Calculated properties

r²SCAN gives Sc2TiNbN4 (P2/m) an interband ε2 (3 eV) of 3.0 and an interband ε2 (5 eV) of 6.0.

r2SCAN+rVV10 with HSE06 band edges predicts that Pna21 BeSiN2(100) on Fm-3m MgO(100) has a valence offset (film less substrate) of 1.18 eV and a conduction offset (film less substrate) of 0.992 eV.

r²SCAN predicts that Er2OS2 (P2_1/c) has a bulk modulus of 103 GPa.

r2SCAN+U predicts that Tl2UF6 (Immm) has an other spins edge below the valence band top of 2.06 eV and an other spins edge above the conduction band bottom of 0.91 eV.

r2SCAN+U+rVV10 gives FePCl8 (Pbcm) a largest spin moment within a sphere of 3.89 μB and a best other order less best altermagnet of -2.0 meV per magnetic atom.

r2SCAN + SOC gives holes in the valence band of ScNb3(PO4)6 (R3) (remark: The holes are so heavy that they may hop rather than move in bands, which the calculation assumes) a Seebeck coefficient at 900 K (doping 1e+18 per cm³) of 830 μV/K, a Seebeck coefficient at 900 K (doping 1e+19 per cm³) of 632 μV/K, a Seebeck coefficient at 900 K (doping 1e+20 per cm³) of 433 μV/K and a Seebeck coefficient at 900 K (doping 1e+21 per cm³) of 233 μV/K.

r2SCAN+rVV10 predicts that LaYSe2 (R-3m) has a bulk modulus of 81 GPa.

r²SCAN predicts that Ca3Ni2Sn7 (Cmmm) has a states at Fermi level with spin-orbit coupling of 0.46 per eV per atom.